{"formula": "UCu2P2O10", "sg": "C2/m", "xc": "SevenNet-0 (machine-learned potential)", "unit cell volume [Å³]": 409.4, "number of formula units Z": 2, "volume per atom [Å³]": 13.65}
{"formula": "Ba5Y8Zn4O21", "sg": "I4/m", "xc": "r2SCAN meta-GGA", "unit cell volume (Z = 2) [Å³]": 1081}
{"formula": "NbMoPS2", "sg": "Pnma", "xc": "r2SCAN meta-GGA", "unit cell volume [Å³]": 358.6, "number of formula units Z": 4, "volume per atom [Å³]": 17.93}
{"formula": "KMg2Cd2As3", "sg": "R-3m", "xc": "PET-MAD-S 1.6 (machine-learned potential)", "unit cell volume (hexagonal axes) [Å³]": 610.4, "number of formula units Z": 3, "volume per atom [Å³]": 25.43}
{"formula": "brownmillerite barium indium oxide", "xc": "r2SCAN meta-GGA", "unit cell volume (Z = 4) [Å³]": 615.0}
{"formula": "PtCu5Al4", "sg": "P3m1", "xc": "DFT (PBEsol)", "unit cell volume [Å³]": 134.6, "number of atoms in the cell": 10}
{"formula": "LaMgPd2Al", "sg": "P4/nmm", "xc": "r2SCAN meta-GGA", "unit cell volume [Å³]": 207.6, "number of formula units Z": 2}
{"formula": "Sr2RuFeO6", "sg": "P4/mmm", "xc": "PET-OMat-S (machine-learned potential)", "unit cell volume (10 atoms) [Å³]": 124.6, "volume per atom [Å³]": 12.46}
{"formula": "crednerite (CuMnO2)", "xc": "CHGNet 0.3.0 (machine-learned potential)", "remark": "not the ground state", "unit cell volume (Z = 2) [Å³]": 97.14, "volume per atom [Å³]": 12.14}
{"formula": "NbRu8", "sg": "I4/mmm", "xc": "r2SCAN meta-GGA", "unit cell volume (Z = 2) [Å³]": 253.5}
{"formula": "antiperovskite Ca3SnO", "sg": "Pm-3m", "xc": "MACE-MPA-0 (machine-learned potential)", "unit cell volume (5 atoms) [Å³]": 115.5}
{"formula": "Ca2Y", "sg": "Cmcm", "xc": "r2SCAN meta-GGA", "unit cell volume (Z = 4) [Å³]": 465.7, "volume per atom [Å³]": 38.81}